{"compound": "copper(I) fluoride", "space_group": "I4/mmm, no. 139", "method": "rev-vdW-DF2", "net magnetic moment [μB per formula unit]": 0.07}
{"compound": "BaPd3Au2 intermetallic", "space_group": "P6/mmm, no. 191", "method": "r2SCAN", "net magnetic moment [μB per formula unit]": 0.00}
{"compound": "Y8NiGa2 intermetallic", "space_group": "C2/m, no. 12", "method": "r2SCAN", "net magnetic moment [μB per formula unit]": 0.00}
{"compound": "Ti4GaC3 (titanium gallium carbide)", "space_group": "P63/mmc, no. 194", "method": "r2SCAN", "net magnetic moment [μB per formula unit]": 0.00}
{"compound": "Cs2KNi2F9 (cesium potassium nickel fluoride)", "space_group": "P63/mmc, no. 194", "method": "PBE+U", "remark": "another spin order may be lower", "net magnetic moment [μB per formula unit]": 6.01}
{"compound": "MgV4O5 (magnesium vanadium oxide)", "space_group": "C2/m, no. 12", "method": "r²SCAN+U", "net magnetic moment [μB per formula unit]": 0.00}
{"compound": "tetragonal copper manganese arsenide", "method": "r²SCAN+rVV10", "net magnetic moment [μB per formula unit]": 0.00}
{"compound": "Zn2GeS4", "space_group": "I-4, no. 82", "method": "r2SCAN", "net magnetic moment [μB per formula unit]": 0.00}
{"compound": "RuAlO4 (ruthenium aluminum oxide)", "space_group": "P21/c, no. 14", "method": "PBEsol+SOC", "remark": "other calculations of this phase find no net moment", "net magnetic moment [μB per formula unit]": 0.67}
{"compound": "YAg2CuF8", "space_group": "P-1", "method": "r²SCAN+U", "net magnetic moment [μB per formula unit]": 0.00}
{"compound": "TiMn2Pt3", "space_group": "Cmmm", "method": "r²SCAN+SOC", "remark": "not the ground state; doubtful", "net magnetic moment [μB per formula unit]": 7.65}
{"compound": "RuLaSrBaO6", "space_group": "R3, no. 146", "method": "GAM", "remark": "not the ground state", "net magnetic moment [μB per formula unit]": 3.0}
{"compound": "Ag2HgSnTe4 (silver mercury tin telluride)", "space_group": "I-42m, no. 121", "method": "r²SCAN+rVV10", "net magnetic moment [μB per formula unit]": 0.00}
{"compound": "PtCu2Y2Ba3O10", "space_group": "C2/m, no. 12", "method": "r2SCAN", "net magnetic moment [μB per formula unit]": 0.00}
{"compound": "carbon subsulfide", "space_group": "Cmce, no. 64", "method": "r²SCAN+rVV10", "net magnetic moment [μB per formula unit]": 0.00}
{"compound": "K3Ag2FeF9 (potassium silver iron fluoride)", "space_group": "C2/m, no. 12", "method": "r²SCAN+U", "net magnetic moment [μB per formula unit]": 4.00}
{"compound": "YPd4Al8 intermetallic", "space_group": "I4/mmm, no. 139", "method": "r2SCAN", "net magnetic moment [μB per formula unit]": 0.00}
{"compound": "europium(II) metaborate", "space_group": "Pbcn, no. 60", "method": "r2SCAN", "remark": "the magnetic order is undecided", "net magnetic moment [μB per formula unit]": 7.0}
{"compound": "Mn3FeAl4 intermetallic", "space_group": "P4/mmm, no. 123", "method": "PBEsol", "net magnetic moment [μB per formula unit]": 6.03}
{"compound": "TaVO4 (tantalum vanadium oxide)", "space_group": "I41md, no. 109", "method": "r²SCAN+rVV10", "net magnetic moment [μB per formula unit]": 2.00}
{"compound": "1T-silicon ditelluride", "method": "rev-vdW-DF2", "net magnetic moment [μB per formula unit]": 0.00}
{"compound": "Fe4Pt3Ni intermetallic", "space_group": "C2/m, no. 12", "method": "HSE06", "net magnetic moment [μB per formula unit]": 14.64}
{"compound": "CuRu2O6", "space_group": "P-1", "method": "r²SCAN+U", "remark": "the magnetic order is undecided", "net magnetic moment [μB per formula unit]": 0.00}
{"compound": "TaFe3", "space_group": "Fm-3m", "method": "HSE06", "net magnetic moment [μB per formula unit]": 6.66}